DFT results

TeSO₅ (No. 2); r2SCAN+rVV10; theoretical smallest direct gap: 4.03 eV; theoretical energy gap including spin-orbit interaction: 3.78 eV
Ca₂CuP₂O₈ (No. 2); HSE06; theoretical smallest direct gap: 4.78 eV
Hg₂CaK₃F₉ (No. 164); HSE06; theoretical smallest direct gap: 3.96 eV; theoretical energy gap including spin-orbit interaction: 3.83 eV; theoretical spin-orbit-corrected direct band-gap energy: 3.83 eV
Co₂Si₃O₈ (No. 24); HSE06; theoretical smallest direct gap: 4.10 eV
PtCoCa₂O₆ (No. 2); HSE06; theoretical smallest direct gap: 0.69 eV
SnCaBa (No. 62); HSE06; theoretical smallest direct gap: 0.69 eV; theoretical energy gap including spin-orbit interaction: 0.58 eV; theoretical spin-orbit-corrected direct band-gap energy: 0.61 eV
TeSe (No. 1); HSE06; theoretical smallest direct gap: 1.09 eV; theoretical energy gap including spin-orbit interaction: 0.86 eV; theoretical spin-orbit-corrected direct band-gap energy: 0.91 eV; vs expt.: Se0.5Te0.5 (alloy, P3121): optical gap = 0.75 eV (approximate, nominal composition, optical absorption)
Mg₂K₃F₇ (No. 139); HSE06; theoretical smallest direct gap: 9.21 eV; theoretical energy gap including spin-orbit interaction: 9.01 eV
osmium tetroxide (OsO₄) (No. 15); HSE06; theoretical smallest direct gap: 4.70 eV; theoretical energy gap including spin-orbit interaction: 4.61 eV; theoretical spin-orbit-corrected direct band-gap energy: 4.69 eV
BaHfSi2O7 (C2); HSE06; theoretical smallest direct gap: 6.73 eV; theoretical energy gap including spin-orbit interaction: 6.64 eV; theoretical spin-orbit-corrected direct band-gap energy: 6.73 eV
GdPrRb₂O₄ (No. 164); HSE06 (remark: 4f levels left out); theoretical smallest direct gap: 4.91 eV
FeV2O6 (P42nm); HSE06; theoretical smallest direct gap: 2.23 eV
RbCO₂F (No. 11); HSE06; theoretical smallest direct gap: 7.09 eV; theoretical energy gap including spin-orbit interaction: 7.00 eV
PbSrLi₂Br₆ (No. 146); r2SCAN+rVV10; theoretical smallest direct gap: 3.99 eV; theoretical energy gap including spin-orbit interaction: 3.21 eV
Li4NI (Pbcm); r²SCAN; theoretical smallest direct gap: 2.27 eV; theoretical energy gap including spin-orbit interaction: 2.27 eV
C₁₂H₁₅F₃N₄O₂Sn (No. 2); HSE06; theoretical smallest direct gap: 5.29 eV; theoretical energy gap including spin-orbit interaction: 5.29 eV; theoretical spin-orbit-corrected direct band-gap energy: 5.29 eV